First-principles data

r2SCAN+rVV10 predicts that the (10-11) face of Bi₈Se₃ (bismuth selenide) [#166] (Se termination above Bi, Bi and Bi) has an isotropic surface stress f (tensile positive) of 0.8 N/m.